First-principles data

crystal, symmetry, theory, result
ScCu2Au, "Pmmn, No. 59", DFT (r2SCAN), average volume of scandium atoms by Bader partitioning 10.2 Å^3; average volume of copper atoms by Bader partitioning 14.3 Å^3; average volume of gold atoms by Bader partitioning 22.0 Å^3
C28H28N2Ni2O14, "P-1, No. 2", r²SCAN+rVV10, average volume of nitrogen atoms by Bader partitioning 13.1 Å^3; average volume of hydrogen atoms by Bader partitioning 4.8 Å^3; average volume of nickel atoms by Bader partitioning 8.7 Å^3; average volume of carbon atoms by Bader partitioning 9.4 Å^3; average volume of oxygen atoms by Bader partitioning 15.8 Å^3
CaCrZr2N4, "Cmcm, No. 63", DFT (r2SCAN), average volume of calcium atoms by Bader partitioning 12.3 Å^3; average volume of chromium atoms by Bader partitioning 8.8 Å^3; average volume of zirconium atoms by Bader partitioning 11.5 Å^3; average volume of nitrogen atoms by Bader partitioning 14.2 Å^3
ordered Mg0.5Zn1.5Rh, "P2_1/m, No. 11", DFT (r2SCAN), average volume of magnesium atoms by Bader partitioning 5.3 Å^3; average volume of rhodium atoms by Bader partitioning 19.8 Å^3; average volume of zinc atoms by Bader partitioning 13.2 Å^3
BaNiBiAs, P4/nmm, r²SCAN+rVV10, average volume of barium atoms by Bader partitioning 28.2 Å^3; average volume of nickel atoms by Bader partitioning 14.1 Å^3; average volume of bismuth atoms by Bader partitioning 37.5 Å^3; average volume of arsenic atoms by Bader partitioning 26.8 Å^3
ZrPd5Sb, "P4/mmm, No. 123", DFT (r2SCAN), average volume of zirconium atoms by Bader partitioning 12.5 Å^3; average volume of palladium atoms by Bader partitioning 17.9 Å^3; average volume of antimony atoms by Bader partitioning 20.2 Å^3
Sc5HfCo6, "Cmmm, No. 65", DFT (r2SCAN), average volume of scandium atoms by Bader partitioning 10.7 Å^3; average volume of hafnium atoms by Bader partitioning 14.5 Å^3; average volume of cobalt atoms by Bader partitioning 19.7 Å^3
Ca3Au2In9, "Immm, No. 71", DFT (r2SCAN), average volume of calcium atoms by Bader partitioning 15.5 Å^3; average volume of gold atoms by Bader partitioning 27.1 Å^3; average volume of indium atoms by Bader partitioning 27.4 Å^3
C5H5N5O2, P-1, r²SCAN+rVV10, average volume of carbon atoms by Bader partitioning 8.3 Å^3; average volume of hydrogen atoms by Bader partitioning 5.7 Å^3; average volume of oxygen atoms by Bader partitioning 16.1 Å^3; average volume of nitrogen atoms by Bader partitioning 12.6 Å^3
Mg2Ni12P7, "P-6, No. 174", DFT (r2SCAN), average volume of magnesium atoms by Bader partitioning 5.5 Å^3; average volume of nickel atoms by Bader partitioning 10.7 Å^3; average volume of phosphorus atoms by Bader partitioning 15.3 Å^3
La2YMgN, "P4/mmm, No. 123", r²SCAN+rVV10, average volume of lanthanum atoms by Bader partitioning 28.7 Å^3; average volume of yttrium atoms by Bader partitioning 23.1 Å^3; average volume of magnesium atoms by Bader partitioning 33.7 Å^3; average volume of nitrogen atoms by Bader partitioning 16.1 Å^3
Zr7Bi2, P-62m, DFT (r2SCAN), average volume of zirconium atoms by Bader partitioning 21.0 Å^3; average volume of bismuth atoms by Bader partitioning 33.5 Å^3
LiTl2SnI5, "Cmc2_1, No. 36", r²SCAN+rVV10, average volume of lithium atoms by Bader partitioning 4.0 Å^3; average volume of thallium atoms by Bader partitioning 32.5 Å^3; average volume of tin atoms by Bader partitioning 25.2 Å^3; average volume of iodine atoms by Bader partitioning 47.9 Å^3
KGd2CuMo4O16, "C2/c, No. 15", DFT (r2SCAN), average volume of potassium atoms by Bader partitioning 19.3 Å^3; average volume of gadolinium atoms by Bader partitioning 14.0 Å^3; average volume of copper atoms by Bader partitioning 11.2 Å^3; average volume of molybdenum atoms by Bader partitioning 9.8 Å^3; average volume of oxygen atoms by Bader partitioning 14.0 Å^3
CaMg3Au4, P4/mmm, DFT (r2SCAN), average volume of calcium atoms by Bader partitioning 12.4 Å^3; average volume of magnesium atoms by Bader partitioning 6.2 Å^3; average volume of gold atoms by Bader partitioning 30.5 Å^3
NiPt(BO3)2, "R-3, No. 148", r²SCAN+U, average volume of nickel atoms by Bader partitioning 8.7 Å^3; average volume of platinum atoms by Bader partitioning 12.0 Å^3; average volume of boron atoms by Bader partitioning 1.5 Å^3; average volume of oxygen atoms by Bader partitioning 11.2 Å^3
FeBi2, I4/mcm, DFT (r2SCAN), average volume of iron atoms by Bader partitioning 15.2 Å^3; average volume of bismuth atoms by Bader partitioning 28.2 Å^3
Mn4Se3S2, "C2/m, No. 12", DFT (r2SCAN), average volume of manganese atoms by Bader partitioning 11.3 Å^3; average volume of selenium atoms by Bader partitioning 27.0 Å^3; average volume of sulfur atoms by Bader partitioning 25.9 Å^3
TlCu2TaS4, Ama2, DFT (r2SCAN), average volume of thallium atoms by Bader partitioning 33.1 Å^3; average volume of copper atoms by Bader partitioning 13.6 Å^3; average volume of tantalum atoms by Bader partitioning 13.6 Å^3; average volume of sulfur atoms by Bader partitioning 28.6 Å^3
ordered Ba0.5Sr0.5GaSi, "P6_3/mmc, No. 194", DFT (r2SCAN), average volume of barium atoms by Bader partitioning 28.6 Å^3; average volume of strontium atoms by Bader partitioning 20.1 Å^3; average volume of gallium atoms by Bader partitioning 23.9 Å^3; average volume of silicon atoms by Bader partitioning 27.5 Å^3
Ir3Pt, R-3m, DFT (r2SCAN), average volume of iridium atoms by Bader partitioning 14.3 Å^3; average volume of platinum atoms by Bader partitioning 14.9 Å^3
NiZr6N4, "Cmcm, No. 63", DFT (r2SCAN), average volume of nickel atoms by Bader partitioning 22.1 Å^3; average volume of zirconium atoms by Bader partitioning 13.4 Å^3; average volume of nitrogen atoms by Bader partitioning 12.7 Å^3
CaAl11, I41/amd, DFT (r2SCAN), average volume of calcium atoms by Bader partitioning 15.1 Å^3; average volume of aluminum atoms by Bader partitioning 18.4 Å^3
La2IrPdSi4, "Amm2, No. 38", DFT (r2SCAN), average volume of lanthanum atoms by Bader partitioning 21.2 Å^3; average volume of iridium atoms by Bader partitioning 24.2 Å^3; average volume of palladium atoms by Bader partitioning 20.6 Å^3; average volume of silicon atoms by Bader partitioning 17.4 Å^3